Computed values

| crystal | space group | method | result |
|---|---|---|---|
| α-Zn3V2O8 | - | r²SCAN+rVV10 | conventional cell volume 568.9 Å³; number of atoms in the cell 52 |
| Ac2CuO4 | I4/mmm | r²SCAN+U | conventional cell volume 204.7 Å³; number of atoms in the cell 14 |
| HgGa2Te4 | Cmce | r²SCAN+rVV10 | conventional cell volume (Z = 4) 919.5 Å³ |
| AlB2-type HfB2 | P6/mmm | hybrid DFT (HSE06) | conventional cell volume (Z = 1) 29.60 Å³ |